r2SCAN+rVV10 predicts that Ac₂NI₂Cl in No. 72 has a hole mass (along c) of 0.90 m_e, a hole mass (along b) of 1.3 m_e and a hole mass (along a) of 4.5 m_e.
r2SCAN gives Ba₃Nb₄O₁₂ in No. 229 a resistivity at 300 K of a square wire 8 nm wide in r2SCAN, with any correction for spin-orbit coupling of 35.6 μΩ cm, a Drude lifetime of the electrons at 300 K in r2SCAN, with any correction for spin-orbit coupling of 19.9 fs, a phonon-limited resistivity at 77 K by Ziman's formula in r2SCAN, with any correction for spin-orbit coupling of 0.90 μΩ cm, a plasma energy in r2SCAN, with any correction for spin-orbit coupling of 3.60 eV, a rise of the phonon-limited resistivity with temperature at 300 K of 0.494 % per K and a ratio of the highest to the lowest resistivity by direction in r2SCAN, with any correction for spin-orbit coupling of 1.00.